When Ir7Ru in P-6m2 is calculated with PBEsol, the volume of the unit cell (8 atoms) is 112.2 Å³.

We ran HSE06 on MgTiN₂ in Pnma and found that its unit cell volume (Z = 4) is 181.6 Å³.

We ran PBEsol on Co₃RhAs₄P₄ in P1 and found that its volume of the unit cell is 172.9 Å³, its number of formula units Z is 1 and its volume per atom is 14.41 Å³.

When NaAlO2 in Pna21 is calculated with PBE, the volume of the conventional unit cell is 204.0 Å³ and the number of formula units Z is 4.

When double perovskite Bi₂FeCrO₆ is calculated with r²SCAN+U, the unit cell volume (hexagonal axes, Z = 3) is 367.8 Å³.

When Sr₄Ni₃PdSe₈ in C2/m is calculated with r2SCAN, the unit cell volume is 798.4 Å³ and the number of atoms in the cell is 32.

When TaNbNi6 in Cmmm is calculated with LDA, the conventional cell volume is 184.8 Å³ and the number of formula units Z is 2.

When Bi2PtSnO6 in R-3 is calculated with PBE (remark: doubtful: it relaxed to a cell whose proportions differ from the given one's by over 8%), the unit cell volume (hexagonal axes) is 497.2 Å³ and the number of atoms in the cell is 30.

We ran r²SCAN+rVV10 on ZnSbO₂Cl in P2₁/c and found that its unit-cell volume (20 atoms) is 372.2 Å³.

We ran PBE+D3(BJ) on MoReSe₄ in Cm and found that its cell volume V is 233.7 Å³, its number of atoms in the cell is 12 and its volume per atom is 19.48 Å³.

We ran r²SCAN+rVV10 on CsSbTe₂ in R-3m and found that its unit cell volume (hexagonal axes) is 466.1 Å³, its number of atoms in the cell is 12 and its volume per atom is 38.84 Å³.

We ran GFN1-xTB (tight binding) on NbSi3C4 in P3m1 and found that its volume of the conventional unit cell (Z = 1) is 95.45 Å³.

When Ti2TaSi3 in Pmmm is calculated with HSE06, the cell volume V is 87.77 Å³, the number of formula units Z is 1 and the volume per atom is 14.63 Å³.

We ran PBEsol on delta-TiCu and found that its unit cell volume is 27.38 Å³ and its number of atoms in the cell is 2.

When K₂CaSiO₄ in I-4 is calculated with r2SCAN, the conventional cell volume is 263.8 Å³ and the number of atoms in the cell is 16.

When ordered Ba₀.₅Sr₀.₅AuSCl in P4mm is calculated with r2SCAN, the unit cell volume (8 atoms) is 196.4 Å³.